Calculated properties

(110)-oriented cubic Cu3N surface, 2 Cu termination above CuN, from the bulk band edges; r2SCAN; conduction band minimum below the vacuum level: 4.3 eV
(010)-oriented orthorhombic CsAuS surface (Cmcm), 8.4 Å film; PBEsol; conduction band minimum below the vacuum level: 1.9 eV
Rh2O3(II)-type Fe2O3 (Pbcn), (001) surface, ending in half a plane of O over O and Fe, from the bulk band edges; HSE06; conduction band minimum below the vacuum level: 4.6 eV [expt.: Fe2O3 (α, R-3c): surface electron affinity 4.5 eV]
(210)-oriented cubic ordered Mg0.75Hg0.25Se surface (P-43m), half a plane of Mg termination above Se, Mg (out of MgHg) and Se, from the bulk band edges; HSE06; conduction band minimum below the vacuum level: 4.7 eV
(100)-oriented half-Heusler ThRhSb surface, half a plane of Rh termination above ThSb, from the bulk band edges; HSE06; conduction band minimum below the vacuum level: 2.9 eV
(10-1)-oriented triclinic Hg2(H4TeO6)(H6TeO6)·2H2O surface (P-1), H termination above O (out of HO3), half a plane of H and H, from the bulk band edges; r2SCAN+rVV10; conduction band minimum below the vacuum level: 2.9 eV
(11-20)-oriented trigonal TlSbTeO6 surface (P312), 7.9 Å film; EV93; conduction band minimum below the vacuum level: 4.3 eV
(101)-oriented tetragonal AgCd2GaTe4 surface (I-42m), half a plane of Ag termination above Te, from the bulk band edges; HSE06; conduction band minimum below the vacuum level: 4.1 eV
SiB3 (Imma), (110) surface, ending in half a plane of B over Si and 2 B, from the bulk band edges; HSE06; conduction band minimum below the vacuum level: 3.4 eV
SrNi2F6 (P-31m), (10-10) surface, ending in half a plane of SrF2 over Ni, from the bulk band edges; r2SCAN+U; conduction band minimum below the vacuum level: 1.9 eV
Ag2HgSnTe2Se2 (C2), (100) surface, ending in half a plane of Ag over Te, from the bulk band edges; r2SCAN+rVV10; conduction band minimum below the vacuum level: 4.8 eV
(001)-oriented orthorhombic Pb2O3 surface (Pnma), 11.7 Å film; mBEEF (remark: doubtful: the cells may differ in a second way, such as a distortion that only some of them made, so their differences needn't come from the stated change); conduction band minimum below the vacuum level: 4.0 eV